First-principles data

Crystal; Space group; experiment; Method; Result
lithium selenoindate; R-3m; LiInSe2 (Pna21): band gap = 2.86 eV; DFT-HSE06; calculated E_gap 1.6 eV
Ir8Ag; I4/mmm; -; DFT-HSE06; formation energy from the elements 0.4 eV atom⁻¹